Calculated properties

Task: estimate the HSE06+SOC result for the interface of AlGaN (Al content 43.75%) with AlN, strained to Al₀.₄₃₇₅Ga₀.₅₆₂₅N (0001) (remark: this method failed a lab check: barrier for holes).
Answer: hole barrier from the first layer into the second 0.277 eV

Q: What does r2SCAN with HSE06 band edges give for Mg on In's site in In3AlN4 (Cm) (site 2a at 0 0 0) (remark: further charges may be stable)?
A: The transition level below conduction band (0/-1) is 1.25 eV.

Task: estimate the r2SCAN+U shifted to the HSE06 gap result for Ag₂PbFeF₈ (P2/m, #10).
Answer: refractive index at long wavelengths 2.39, electronic permittivity 5.71, refractive index at 589 nm 1.61, birefringence at long wavelengths 1.550, birefringence at 589 nm 0.619 and onset of direct absorption at 1 per μm 0.86 eV

Task: estimate the PBEsol result for Ti3MoGa2 (P-3m1).
Answer: net moment 0.00 μB per atom